crystal; symmetry; system; functional; remark; result
ZnPt2Ge2; P-3m1, #164; -; HSE06; -; D(E) averaged from about 0.2 eV below to about 0.2 eV above EF 0.247 states/eV per atom
cubic CuLaO3; -; under an applied pressure of 8 GPa; r²SCAN; -; D(E) averaged from about 0.2 eV below to about 0.2 eV above EF 0.210 states/eV per atom
Sc5Ag4Al; P4/mmm; +1.5% biaxial strain in the (100) plane, other dimensions held; TM; -; D(E) averaged from about 0.2 eV below to about 0.2 eV above EF 0.757 states/eV per atom
Hf3VC4; I4/mmm; -; LDA; -; D(E) averaged from about 0.2 eV below to about 0.2 eV above EF 0.361 states/eV per atom
PdIn; Pm-3m; -2% biaxial strain in the (111) plane; PBEsol; -; "D(E) averaged from about 0.2 eV below to about 0.2 eV above EF 0.335 states/eV per atom; mean Fermi speed 10.36 10⁵ m/s; strain energy 9.960 meV per atom; mean biaxial stress (tension positive) -4.743 GPa"
Pt4Fe4Ga; I4/mmm; -; HSEsol; -; "D(E) averaged from about 0.2 eV below to about 0.2 eV above EF 0.348 states/eV per atom; spin polarization near EF -35.93 %; maximum spin magnetic moment on a single atom 3.382 μ_B"
Ag3Au2Pd2(110); C2/m, #12; t_film = 3.7 Å; optB88-vdW; doubtful; D(E) averaged from about 0.2 eV below to about 0.2 eV above EF 0.524 states/eV per atom
MnSmGe; P4/nmm, #129; -; r²SCAN; -; "D(E) averaged from about 0.2 eV below to about 0.2 eV above EF 1.681 states/eV per atom; spin polarization near EF 63.87 %; maximum spin magnetic moment on a single atom 5.459 μ_B"
GaBa2Se; Cmcm, #63; +3% shear, axes [100] and [001]; PBEsol; -; "D(E) averaged from about 0.2 eV below to about 0.2 eV above EF 0.740 states/eV per atom; strain energy 2.772 meV per atom; shear stress 0.855 GPa"
In3CoBa; Pm-3m, #221; fixed BaRuIn3 cell; PBEsol+SOC; -; "D(E) averaged from about 0.2 eV below to about 0.2 eV above EF 0.698 states/eV per atom; maximum spin magnetic moment on a single atom 0.020 μ_B"
Zr2TiWSi4; Pm; -; SCAN; -; D(E) averaged from about 0.2 eV below to about 0.2 eV above EF 0.480 states/eV per atom
ScCaB4; P6/mmm, #191; -; optB88-vdW; -; D(E) averaged from about 0.2 eV below to about 0.2 eV above EF 0.227 states/eV per atom
BiBaO3; Pm-3m, #221; -; PBEsol+SOC; -; D(E) averaged from about 0.2 eV below to about 0.2 eV above EF 0.166 states/eV per atom
Zr2CoPtCu2Sn2; P-4m2; -; r²SCAN; -; "D(E) averaged from about 0.2 eV below to about 0.2 eV above EF 0.278 states/eV per atom; G_VRH 40.60 GPa; polycrystalline Young's modulus (Hill) 112.1 GPa; elastic stiffness constant C11 228.2 GPa; elastic stiffness constant C12 96.17 GPa; elastic stiffness constant C13 143.4 GPa"
Ta4CN; I-4m2, #119; -; LDA; -; D(E) averaged from about 0.2 eV below to about 0.2 eV above EF 0.769 states/eV per atom
Pt2V; I4/mmm, #139; -; PBEsol; -; "D(E) averaged from about 0.2 eV below to about 0.2 eV above EF 0.719 states/eV per atom; mean Fermi speed 3.102 10⁵ m/s"
InRh2Mn; P4/mmm, #123; -; PBEsol; -; "D(E) averaged from about 0.2 eV below to about 0.2 eV above EF 0.625 states/eV per atom; mean Fermi speed 2.471 10⁵ m/s; spin polarization near EF 71.83 %; maximum spin magnetic moment on a single atom 3.551 μ_B"
CoLi2Sr2O2S2; I4/mmm, #139; under uniaxial strain of +0.75% in the [001] direction; LDA; -; "D(E) averaged from about 0.2 eV below to about 0.2 eV above EF 0.355 states/eV per atom; spin polarization near EF -68.81 %; maximum spin magnetic moment on a single atom 1.580 μ_B"
ordered LaIn0.5Ga0.5; Fm-3m, #225; -; HSE12; -; "D(E) averaged from about 0.2 eV below to about 0.2 eV above EF 0.306 states/eV per atom; mean Fermi speed 5.877 10⁵ m/s"
LaTa2Sn2; I4/mmm; on the lattice of LaTa2Ge2; HSE06; -; D(E) averaged from about 0.2 eV below to about 0.2 eV above EF 0.239 states/eV per atom
Ni2NdGe2(100); I4/mmm, #139; t_film = 4.1 Å; PBEsol; -; "D(E) averaged from about 0.2 eV below to about 0.2 eV above EF 1.590 states/eV per atom; spin polarization near EF 59.27 %; maximum spin magnetic moment on a single atom 3.236 μ_B"
Al2CuAg; I-4m2, #119; -; HSE06; -; "D(E) averaged from about 0.2 eV below to about 0.2 eV above EF 0.309 states/eV per atom; mean Fermi speed 10.25 10⁵ m/s"
BiCoS; Pmn21, #31; (010) plane strained biaxially by +0.75%; r2SCAN-L; -; "D(E) averaged from about 0.2 eV below to about 0.2 eV above EF 0.335 states/eV per atom; strain energy 0.847 meV per atom; mean biaxial stress (tension positive) 1.286 GPa"
AuNi3Sb8(0001); R-3, #148; t_film = 7.3 Å; BEEF-vdW; -; D(E) averaged from about 0.2 eV below to about 0.2 eV above EF 0.825 states/eV per atom
Zr2Pd; I4/mmm; on the lattice of Ti2Pd; PBEsol; doubtful; "D(E) averaged from about 0.2 eV below to about 0.2 eV above EF 0.617 states/eV per atom; mean Fermi speed 4.541 10⁵ m/s"
Rh5Mg; P-62m, #189; -; PBEsol+SOC; -; D(E) averaged from about 0.2 eV below to about 0.2 eV above EF 1.227 states/eV per atom
GaTi2C MAX phase(10-10); P63/mmc, #194; t_film = 10.5 Å; HSE06; -; D(E) averaged from about 0.2 eV below to about 0.2 eV above EF 0.359 states/eV per atom
Al2GaAuLa; Imm2, #44; -; mBEEF; -; D(E) averaged from about 0.2 eV below to about 0.2 eV above EF 0.252 states/eV per atom
Al2CuNiLa; P4/nmm, #129; -; PBEsol; -; D(E) averaged from about 0.2 eV below to about 0.2 eV above EF 0.870 states/eV per atom
MoWTa2C4; Pmm2, #25; fixed Ta2WMoN4 cell; PBEsol; -; D(E) averaged from about 0.2 eV below to about 0.2 eV above EF 0.524 states/eV per atom
RuCaC; P4/nmm, #129; under an applied pressure of 3 GPa; r²SCAN; -; D(E) averaged from about 0.2 eV below to about 0.2 eV above EF 0.458 states/eV per atom
Ga2Au3Y(100); C2/m, #12; t_film = 22.9 Å; WC; -; D(E) averaged from about 0.2 eV below to about 0.2 eV above EF 0.376 states/eV per atom